First-principles data

Calculations on P_Cr in MgCrO4 (space group Cmcm) with HSE (remark: further charges may be stable) yield a transition level above valence band (0/-1) of 1.39 eV and a transition level below conduction band (0/-1) of 2.39 eV.
Calculations on Se_P in CaGa2P2 (space group P63/mmc) with r²SCAN with HSE06 band edges (remark: further charges may be stable) yield a transition level above valence band (+1/-1) of 0.69 eV and a transition level below conduction band (+1/-1) of 0.07 eV.
Calculations on B_i in glassy AlN (averaged over sites) with r²SCAN (remark: the same calculation in HSE06 failed its lab check in oxides; a learned potential made the glass) yield a transition level above valence band (+3/+2) of 1.42 eV, a transition level above valence band (+2/+1) of 1.16 eV and a transition level above valence band (+3/+1) of 1.29 eV.
Calculations on Al_Mg in columbite-type MgNb2O6 with r²SCAN with HSE06 band edges (remark: further charges may be stable) yield a transition level above valence band (+1/0) of 4.29 eV and a transition level below conduction band (+1/0) of 0.91 eV.
With HSE, we obtain for the Al_Zn–V_Zn complex in zinc-blende ZnSe (space group F-43m) (remark: the host may rearrange around Al_Zn–v_Zn(+1)) a transition level above valence band (+1/0) of 0.32 eV and a transition level below conduction band (+1/0) of 2.09 eV.
With r²SCAN with HSE06 band edges, we obtain for Li on Pt's site in Li2Pt(IO3)6 (space group P3) (remark: further charges may be stable) a transition level above valence band (-2/-3) of 1.50 eV and a transition level below conduction band (-2/-3) of 2.03 eV.
With r²SCAN with HSE06 band edges, we obtain for Pm_Bi in BiMgVO5 (space group P21/c) (remark: further charges may be stable; 4f levels left out) a transition level above valence band (+1/0) of 0.70 eV and a transition level below conduction band (+1/0) of 3.70 eV.
With DD-RSH-CAM, we obtain for Sb_Te in Bi2TeO6 (space group P21/c) a transition level above valence band (+1/0) of 1.57 eV, a transition level below conduction band (+1/0) of 4.52 eV, a transition level above valence band (0/-1) of 1.74 eV and a transition level below conduction band (0/-1) of 4.35 eV.
Calculations on H_i in CdZnSe2 (space group R3m) with r²SCAN+rVV10 with HSE06 band edges yield a transition level above valence band (+1/-1) of 1.31 eV and a transition level below conduction band (+1/-1) of 0.42 eV.
With DD-RSH-CAM, we obtain for Ru_i in cubic CeO2 a transition level above valence band (+4/+3) of 2.28 eV, a transition level below conduction band (+4/+3) of 2.67 eV, a transition level above valence band (+3/+2) of 2.64 eV and a transition level below conduction band (+3/+2) of 2.31 eV.
With r²SCAN+rVV10 with HSE06 band edges, we obtain for V_Sb in cubic GaSb (remark: further charges may be stable) a transition level above valence band (+1/-1) of 0.26 eV, a transition level below conduction band (+1/-1) of 0.61 eV, a transition level above valence band (-1/-2) of 0.66 eV, a transition level below conduction band (-1/-2) of 0.21 eV, a transition level above valence band (-2/-3) of 0.74 eV and a transition level below conduction band (-2/-3) of 0.14 eV.
With r²SCAN+rVV10 with HSE06 band edges, we obtain for Si_Al in chalcopyrite CuAlTe2 a transition level above valence band (+1/0) of 1.23 eV, a transition level below conduction band (+1/0) of 1.03 eV, a transition level above valence band (0/-1) of 1.26 eV and a transition level below conduction band (0/-1) of 1.00 eV.
With HSE, we obtain for Cd_Ge in beta-NaFeO2-type CdGeN2 (remark: further charges may be stable) a transition level above valence band (0/-1) of 1.03 eV, a transition level below conduction band (0/-1) of 1.23 eV, a transition level above valence band (-1/-2) of 1.56 eV and a transition level below conduction band (-1/-2) of 0.70 eV.
Calculations on H_i in AgInTeS (space group Cc) with r²SCAN+rVV10 with HSE06 band edges (remark: further charges may be stable) yield a transition level above valence band (+1/-1) of 1.09 eV and a transition level below conduction band (+1/-1) of 0.06 eV.
Calculations on the P_Si–V_Si complex in HfSiO4 (space group I41/amd) with PBE0 (remark: P_Si–v_Si(-3) may not be converged; P_Si–v_Si can rearrange into a lower defect) yield a transition level above valence band (0/-3) of 3.24 eV.
With HSE, we obtain for Al_Mg in MgCd3Te4 (space group I-42m) a transition level above valence band (+1/0) of 1.99 eV and a transition level below conduction band (+1/0) of 0.02 eV.
Calculations on In_i in Ca3In2As4 (space group Pnnm) with r²SCAN+rVV10 with HSE06 band edges yield a transition level above valence band (+3/+2) of 0.21 eV, a transition level below conduction band (+3/+2) of 0.66 eV, a transition level above valence band (+2/+1) of 0.30 eV, a transition level below conduction band (+2/+1) of 0.57 eV, a transition level above valence band (+1/0) of 0.87 eV and a transition level below conduction band (+1/0) of 0.01 eV.
Calculations on Mg on Li's site in Li3AlN2 (space group Ia-3) with r²SCAN with HSE06 band edges (remark: further charges may be stable) yield a transition level above valence band (+1/0) of 4.08 eV and a transition level below conduction band (+1/0) of 0.07 eV.
Calculations on V_K in K2Ca6Si4O15 (space group P2/c) with DD-RSH-CAM (remark: further charges may be stable) yield a transition level above valence band (0/-1) of 2.34 eV and a transition level below conduction band (0/-1) of 6.42 eV.
With HSE, we obtain for a vanadium-on-Al substitution in AgAl3As2Se2 (space group P-4m2) (2f site at (0.5, 0.5, 0.26)) a transition level above valence band (0/-1) of 1.21 eV and a transition level below conduction band (0/-1) of 0.85 eV.
With HSE, we obtain for F vacancy in SrYF5 (space group C2/c) (site 8f at 0.24 0.46 0.6) (remark: further charges may be stable) a transition level above valence band (+1/0) of 7.61 eV, a transition level below conduction band (+1/0) of 1.87 eV, a transition level above valence band (0/-1) of 8.33 eV and a transition level below conduction band (0/-1) of 1.16 eV.
With r²SCAN, we obtain for the B_Si–V_Ge complex in zinc-blende SiGe (space group F-43m) (atomically ordered alloy) (remark: B_Si–v_Ge(0) can rearrange into a lower defect; B_Si–v_Ge(-1) can rearrange into a lower defect) a transition level above valence band (0/-1) of 0.28 eV.
With r²SCAN with HSE06 band edges, we obtain for V_Se in Dy3CuGeSe7 (space group P63) (6c site (0.09, 0.57, 0.75)) (remark: further charges may be stable; 4f levels left out) a transition level above valence band (+2/0) of 0.54 eV and a transition level below conduction band (+2/0) of 1.50 eV.
With r²SCAN+rVV10 with HSE06 band edges, we obtain for Fe_Cd in HgCd3Te4 (space group P-43m) a transition level above valence band (+1/0) of 0.29 eV and a transition level below conduction band (+1/0) of 0.83 eV.